First-principles data

a-Ti0.7Sc0.3O1.13N0.48/GaN | r2SCAN with hybrid band edges (remark: a learned potential made the glass; this method failed a lab check: barrier for electrons) | electron tunneling barrier: 0.097 eV